HSE06 + spin-orbit coupling gives free carriers (electrons) in CuCdGaS3 in Cm, no. 8 a Seebeck coefficient at 300 K (doping 1e+18 per cm³) of -275 μV/K, a Seebeck coefficient at 300 K (doping 1e+19 per cm³) of -108 μV/K and a Seebeck coefficient at 300 K (doping 1e+20 per cm³) of -29 μV/K. HSE06 + spin-orbit coupling predicts that free holes in Li2Nb4O11 in C2/m, no. 12 (remark: The holes are so heavy that they may hop rather than move in bands, which the calculation assumes) has a Seebeck coefficient at 300 K (doping 1e+18 per cm³) of 740 μV/K, a Seebeck coefficient at 300 K (doping 1e+19 per cm³) of 542 μV/K, a Seebeck coefficient at 300 K (doping 1e+20 per cm³) of 342 μV/K and a Seebeck coefficient at 300 K (doping 1e+21 per cm³) of 128 μV/K. HSE06 + spin-orbit coupling gives free holes in As2Te5 in C2/m, no. 12 a Seebeck coefficient at 300 K (doping 1e+18 per cm³) of 27 μV/K, a Seebeck coefficient at 300 K (doping 1e+19 per cm³) of 38 μV/K, a Seebeck coefficient at 300 K (doping 1e+20 per cm³) of 55 μV/K and a Seebeck coefficient at 300 K (doping 1e+21 per cm³) of 32 μV/K. r2SCAN + spin-orbit coupling gives free holes in Cu2ScInO4 in P-3m1, no. 164 (remark: The undoped crystal's own electrons and holes change the coefficient by 10 μV/K or more up to 10¹⁹ per cm³ at 900 K, and the second set's often at heavier doping and lower temperature too. Those values hang on the gap, and on giving electrons and holes the same relaxation time. r2SCAN usually makes a gap too narrow. HSE06 gives these bands a gap of 2.10 eV) a Seebeck coefficient at 300 K (doping 1e+18 per cm³) of 808 μV/K, a Seebeck coefficient at 300 K (doping 1e+19 per cm³) of 609 μV/K, a Seebeck coefficient at 300 K (doping 1e+20 per cm³) of 411 μV/K and a Seebeck coefficient at 300 K (doping 1e+21 per cm³) of 213 μV/K.